Simulation summary

Formula  Symmetry  Functional  Remark  Net magnetic moment [μB/formula unit]
strontium niobium oxide Sr6Nb7O21  R-3  DFT (r2SCAN)  -  0.00
copper gallium oxide  P3m1  hybrid DFT (HSE06)  -  0.14
Cu2GaAlSe2S2  C2  DFT (r2SCAN)  -  0.00
sodium zirconium selenide NaZrSe2  R-3m  DFT (r2SCAN)  -  0.00
alpha-quartz silica  P3_221  r2SCAN+U  -  0.00
MgSiO2(TeO3)  R-3  r2SCAN+rVV10  -  0.00
Sr3Ir(CN)3  P6_3/m  DFT (r2SCAN)  -  0.00
SrCuGaTeO6  P-1  r2SCAN+U  -  0.00
orthorhombic CeFeO3  -  hybrid DFT (HSE06)  -  0.00
tantalum niobium carbide TaNb4C4  I4/m  DFT (r2SCAN)  -  0.00
ZnPN  Cc  HSEsol  -  0.00
bismuth ruthenium scandium oxide Bi2RuScO6  P4/mmm  DFT (PBE)  another spin order may be lower  1.16